Calculated properties

Q: What does r²SCAN+rVV10 give for In2Se5 (space group Cc)?
A: The electron effective mass is 0.35 electron masses.

Q: What does HSE06 hybrid DFT give for a boron-for-gallium substitution in β-gallia (space group No. 12) (Wyck. 4i, x/a = 0.09, y/b = 0, z/c = 0.29)?
A: The zero phonon line (electron capture at charge +1) is 3.43 eV.

Task: estimate the r2SCAN meta-GGA result for Ti2FeNi (space group P4/mmm).
Answer: field gradient Vzz (Ti) 0.65 ×10²¹ V/m², field gradient's asymmetry (Ti) 0.00, quadrupole coupling size (Ti) 3.87 MHz, highest NQR line (Ti) 0.829 MHz, field gradient Vzz (Fe) 0.69 ×10²¹ V/m² and field gradient's asymmetry (Fe) 0.00

Q: What does r²SCAN+rVV10 give for Bi2HfBa (space group No. 166)?
A: The states at the Fermi level per eV per atom of its element (Ba 5d) is 0.18, the states at the Fermi level per eV per atom of its element (Hf 5d) is 0.27, the states at the Fermi level per eV per atom of its element (Bi 6s) is 0.001 and the states at the Fermi level per eV per atom of its element (Bi 6p) is 0.12.

Q: What does PBEsol on HSE06 bands with spin–orbit coupling give for hole transport in zinc-blende beryllium selenide (space group No. 216)?
A: The highest phonon energy is 74 meV.

Task: estimate the HSE06 hybrid DFT result for MnCu5Br12 (space group No. 12).
Answer: sizes of the largest moments within atomic spheres (Mn) 4.49 μB, sizes of the largest moments within atomic spheres (Cu) 0.57 μB and sizes of the largest moments within atomic spheres (Br) 0.16 μB

Task: estimate the r²SCAN+rVV10 result for Tl2KFrCl8 (space group No. 82).
Answer: nearest neighbours (Tl–Cl) 2.46 Å, nearest neighbours (K–Cl) 3.26 Å and nearest neighbours (Fr–Cl) 3.45 Å

Task: estimate the r2SCAN meta-GGA result for K2CaCdSb2 (space group P-4m2).
Answer: volume 34.8 Å³ per atom

Task: estimate the PBEsol+U result for V5CuO12 (space group No. 5).
Answer: largest longitudinal e 0.21 C/m², largest longitudinal d 5.1 pC/N, largest shear d 12.2 pC/N, size of hydrostatic d 1.4 pC/N, largest longitudinal g 39.1 mV m/N and largest thickness coupling k2 0.3 %

Q: What does r2SCAN meta-GGA give for Zn3Al2S6 (space group R3)?
A: The energy above hull is 25 meV/atom, the cohesive energy is 3.76 eV/atom and the density is 3.22 g/cm³.

Q: What does r2SCAN meta-GGA give for In3Zn3Y2 (space group No. 47)?
A: The field gradient Vzz (Y) is -0.56 ×10²¹ V/m² and the field gradient's asymmetry (Y) is 0.77.

Task: estimate the r2SCAN meta-GGA result for Ba2AgGe3 (space group Fddd).
Answer: states at the Fermi level 0.060 per eV per atom